Calculated properties

Crystal & Symmetry & Theory & Result \\
\hline
Ca3RuO6 & P21/c & DFT-r2SCAN & shear modulus 57.5 GPa; modulus of elasticity 150 GPa; lateral contraction ratio ν 0.31; density 4.17 g/cm3; bulk modulus 129 GPa; elastic anisotropy index Aᵁ 0.37 \\
PtTi3N2 & P6_3/mmc & DFT-r2SCAN & shear modulus 115 GPa; modulus of elasticity 298 GPa; lateral contraction ratio ν 0.30; density 8.72 g/cm3; bulk modulus 245 GPa; elastic anisotropy index Aᵁ 0.03 \\
Mn2Fe5Be6 & R-3m & DFT-PBEsol & shear modulus 122 GPa; modulus of elasticity 290 GPa \\
Th2Os2Ga & C2/c & r2SCAN+rVV10 & shear modulus 40 GPa; modulus of elasticity 110 GPa \\
SrCuZnF6 & C2 & DFT-r2SCAN & shear modulus 25.1 GPa; modulus of elasticity 65.7 GPa; lateral contraction ratio ν 0.31; density 4.46 g/cm3; bulk modulus 54.7 GPa; elastic anisotropy index Aᵁ 0.91 \\
Sr3PdSn3 & C2/m & DFT-r2SCAN & shear modulus 25.1 GPa; modulus of elasticity 63.3 GPa; lateral contraction ratio ν 0.26; density 5.63 g/cm3; bulk modulus 44.3 GPa; elastic anisotropy index Aᵁ 0.17 \\
Fe7Sb10O18Br8 & P-1 & r2SCAN+U+rVV10 & shear modulus 14.2 GPa; modulus of elasticity 37.2 GPa; lateral contraction ratio ν 0.31; density 5.20 g/cm3; bulk modulus 28.1 GPa; elastic anisotropy index Aᵁ 6.2 \\
Sr4La4Al6HfWO24 & C2/m & DFT-r2SCAN & shear modulus 111 GPa; modulus of elasticity 279 GPa \\
Bi24PtAs7S48 & P1 & r2SCAN+rVV10 & shear modulus 12 GPa; modulus of elasticity 31 GPa \\
V3GaC2 & P6_3/mmc & DFT-r2SCAN & shear modulus 152 GPa; modulus of elasticity 370 GPa \\
LaPd7As2 & I4/mmm & DFT-r2SCAN & shear modulus 34.0 GPa; modulus of elasticity 93.9 GPa; lateral contraction ratio ν 0.38; density 9.76 g/cm3; bulk modulus 133 GPa; elastic anisotropy index Aᵁ 0.18 \\
LaY2N3 & C2/m & DFT-r2SCAN & shear modulus 100 GPa; modulus of elasticity 247 GPa; lateral contraction ratio ν 0.23; density 6.22 g/cm3; bulk modulus 153 GPa; elastic anisotropy index Aᵁ 0.01 \\